Task: estimate the r2SCAN result for double perovskite barium magnesium rhenium oxide.
Answer: CIELAB lightness L* 45, redness (a*) 0.00, b* coordinate in CIELAB colour space -9 and CIELAB chroma C* 9